spinel FeCr₄CuS₈ was studied in PBEsol, where its unit cell volume equals 911.9 Å³ and its number of atoms in the cell equals 56.
Nb₂CuTe₄ in P2₁/m was studied in r²SCAN+rVV10, where its cell volume (Z = 2) equals 341.0 Å³.
NiRh₄ in I4/m was studied in r²SCAN, where its volume of the unit cell equals 131.8 Å³, its number of atoms in the cell equals 10 and its volume per atom equals 13.18 Å³.
Within r²SCAN+SOC, Mo₃Ta₂Ti in P4/mmm is found to have a volume of the conventional unit cell (Z = 1) of 98.06 Å³.
Al₇Ga₁₆In₈LuO₄₈ in C2 was studied in r²SCANh, where its cell volume V (160 atoms) equals 1778 Å³.
Within r²SCAN+rVV10, Rb₅CsO₂ in Amm2 is found to have a unit cell volume of 853.1 Å³ and a number of atoms in the cell of 16.
α-niobium hemicarbide in Pnma was studied in RPBE, where its unit cell volume (Z = 4) equals 171.8 Å³ and its volume per atom equals 14.32 Å³.
Within r²SCAN+U, W₂O₁₁P₂ in P2₁/c is found to have a cell volume of 381.6 Å³, a number of formula units Z of 2 and a volume per atom of 12.72 Å³.
Within vdW-DF2, half-Heusler BiPdGd is found to have a unit cell volume (Z = 4) of 342.7 Å³.
Within PBE, AlCo₈NbTa₂ in P3m1 is found to have a conventional cell volume (Z = 1) of 149.4 Å³.
Within r²SCAN, AlCo₂Ta₂Sb in I-42d is found to have a cell volume V (24 atoms) of 393.6 Å³ and a volume per atom of 16.40 Å³.
Within r²SCAN+U+rVV10, tetragonal scheelite BiVO4 in I41/a is found to have a unit cell volume (24 atoms) of 301.9 Å³.
Within r²SCAN+rVV10, PtNi₄Ti₅ in P4/mmm is found to have a unit-cell volume of 136.2 Å³ and a number of formula units Z of 1.
Within r²SCAN+rVV10, PuAgKTe₃ in Cmcm is found to have a conventional cell volume of 778.8 Å³ and a number of atoms in the cell of 24.
Within r²SCAN, HgF2 in Fm-3m is found to have a conventional cell volume (Z = 4) of 170.6 Å³.
Within r²SCAN, YRhSi in P-62m is found to have a cell volume V (Z = 3) of 160.7 Å³.
MoKCs₂Br₃F₃ in Fmm2 was studied in BEEF-vdW, where its volume of the unit cell equals 1225 Å³ and its number of atoms in the cell equals 40.
Within PBE, palmierite-type Nb₂Ba₃O₈ is found to have a conventional cell volume (hexagonal axes, 39 atoms) of 697.3 Å³ and a volume per atom of 17.88 Å³.
Within PBEsol, WTiN₂ in R-3m is found to have a volume of the conventional unit cell (hexagonal axes) of 115.6 Å³ and a number of formula units Z of 3.
Sr3Pd7Si2 in R-3m was studied in r²SCAN, where its unit cell volume (hexagonal axes, Z = 3) equals 695.5 Å³ and its volume per atom equals 19.32 Å³.
Within SevenNet-0 (machine-learned potential), BaSeCl in Immm is found to have a cell volume of 416.0 Å³, a number of atoms in the cell of 12 and a volume per atom of 34.66 Å³.
SnHf₂SiO₈ in Pm was studied in PET-OMat-S (machine-learned potential), where its volume of the unit cell equals 137.8 Å³ and its number of atoms in the cell equals 12.
ScHoS₃ in R32 was studied in r²SCAN+rVV10, where its conventional cell volume (hexagonal axes, Z = 6) equals 684.6 Å³.
Al₂Fe₃Si₄ in Cmcm was studied in OFR2, where its unit cell volume equals 438.5 Å³ and its number of formula units Z equals 4.